LaMg3Ag4 (R-3m); DFT-r2SCAN; reflectivity (450 nm) 65 %; reflectivity (550 nm) 65 %; reflectivity (633 nm) 66 %; reflectivity (650 nm) 66 %
MgVPt₂ (#123); DFT-r2SCAN; reflectivity (450 nm) 58 %; reflectivity (550 nm) 61 %; reflectivity (633 nm) 60 %; reflectivity (650 nm) 60 %
Mg₃Pd₂Ga₄ (#12); DFT-r2SCAN; reflectivity (450 nm) 61 %; reflectivity (550 nm) 63 %; reflectivity (633 nm) 65 %; reflectivity (650 nm) 65 %
ScHfAu₄ (#123); DFT-r2SCAN; reflectivity (450 nm) 49 %; reflectivity (550 nm) 50 %; reflectivity (633 nm) 47 %; reflectivity (650 nm) 46 %
Sc₃Cu₇Zn₂ (#166); DFT-r2SCAN; reflectivity (450 nm) 41 %; reflectivity (550 nm) 60 %; reflectivity (633 nm) 65 %; reflectivity (650 nm) 67 %
CaHfNi₂ (#123); DFT-r2SCAN; reflectivity (450 nm) 34 %; reflectivity (550 nm) 53 %; reflectivity (633 nm) 54 %; reflectivity (650 nm) 54 %
Zr₂Cu₂Sn (#65); DFT-r2SCAN; reflectivity (450 nm) 51 %; reflectivity (550 nm) 51 %; reflectivity (633 nm) 54 %; reflectivity (650 nm) 54 %
PrAuPb (#194); DFT-r2SCAN; reflectivity (450 nm) 46 %; reflectivity (550 nm) 47 %; reflectivity (633 nm) 53 %; reflectivity (650 nm) 55 %
ScTiRhIr (#216); DFT-r2SCAN; reflectivity (450 nm) 41 %; reflectivity (550 nm) 43 %; reflectivity (633 nm) 49 %; reflectivity (650 nm) 50 %
RuIr2 (P-3m1); DFT-r2SCAN; reflectivity (450 nm) 75 %; reflectivity (550 nm) 76 %; reflectivity (633 nm) 76 %; reflectivity (650 nm) 77 %
Hf₂CuSi₄ (#63); DFT-r2SCAN; reflectivity (450 nm) 52 %; reflectivity (550 nm) 53 %; reflectivity (633 nm) 54 %; reflectivity (650 nm) 54 %
CsTlSb (#2); r2SCAN+rVV10; reflectivity (450 nm) 43 %; reflectivity (550 nm) 35 %; reflectivity (633 nm) 32 %; reflectivity (650 nm) 32 %